Simulation summary

When CuTiSn2Se5 [Cmc2_1] is calculated with HSE06, the calculated band gap is 0.00 eV. We ran r2SCAN on LaPdAuAg [R3m] and found that its calculated band gap is 0.00 eV. When MgB2GeO6 [R-3] is calculated with HSE06, the calculated band gap is 6.67 eV. We ran HSE06 on Cd4GeS6 [Cc] and found that its calculated band gap is 2.45 eV. Measurements on it find a band gap of 2.52 eV. We ran r2SCAN on ZrW2N4 [Pbcn] and found that its calculated band gap is 0.83 eV. When Ag2SiS3 [C2/c] is calculated with HISS, the calculated band gap is 2.53 eV. When TlNbOCl4 [Pbca] is calculated with HSE06, the calculated band gap is 2.94 eV. When CsAgAl2Cl8 [P-3] is calculated with HSE06, the calculated band gap is 5.38 eV. We ran optB88-vdW on a (110) film of Cs2NaScH6 (about 9 Å thick, with F for the outermost H) and found that its calculated band gap is 2.89 eV. We ran r²SCAN+rVV10 on LiTlBaCl4 [P2_1/m] and found that its calculated band gap is 4.96 eV. When Ba2SnWO6 [P21/c] is calculated with r2SCAN, the calculated band gap is 1.95 eV. When alpha-Ga2O3 [R-3c] is calculated with HSE06, the calculated band gap is 4.62 eV. As measured, it has a band gap of 5.1 eV (α, corundum).